* ordered SnS0.5Se0.5 (space group Imma): PET-OMat-S (machine-learned potential) unit cell volume 844.0 Å³, number of atoms in the cell 32
* NaSbI4 (space group P2/c): r2SCAN+rVV10 unit cell volume (Z = 2) 473.6 Å³
* Al3GaSc2N6 (space group P3m1): N12 conventional cell volume 110.9 Å³, number of formula units Z 1
* NiPt5 (space group Amm2): GGA-PBEsol unit cell volume 173.6 Å³, number of atoms in the cell 12